First-principles data

r2SCAN+U run on MnHfAs₂O₈ [I4̄m2] finished: average manganese spin moment with its induced spin polarisation included = 5 μ_B
r²SCAN run on InRhSbO6 [P-31c] finished: ρ × λ (worst axis) = 71.0 ×10⁻¹⁶ Ω m², current spin polarisation P = -100 %
r²SCAN run on Ir₂SiO₆ [P2₁] finished: mass density = 8.54 g/cm³, decomposition energy (negative if stable) = 82 meV atom⁻¹, E_coh = 5.55 eV atom⁻¹, DOS(EF) = 0.28 per eV per atom
r²SCAN run on (1 0 0)-oriented Hf₄CN surface [I4₁md] finished: surface energy σ = 2.42 J m⁻²